Computed values

According to HISS, Ta$_2$MoWSi$_2$C$_6$ in Cm, monoclinic ((001) plane strained biaxially by -1.2%) has a volume of 12 A^3/atom.
At the GGA-PBEsol level, MnFe$_8$(110) in I4/mmm, tetragonal (11.8-Å-thick slab) shows a DOS within ~0.2 eV of E$_F$ of 1.142 states/eV per atom, a spin polarisation near the Fermi level of 28.28 % and a maximum spin magnetic moment on a single atom of 2.416 μ_B.
According to r2SCAN+rVV10, LiAu$_3$TiTe$_4$ in P-43m, cubic has an average Bader volume of Li of 4.2 Å³, an average Bader volume of Au of 28.0 Å³, an average Bader volume of Ti of 11.7 Å³ and an average Bader volume of Te of 37.5 Å³.
At the RPBE level, the (101) surface of ErPt in Pnma (slab: large) shows a RPBE-calculated sulfur adsorption energy ΔE_S* of -1.988 eV.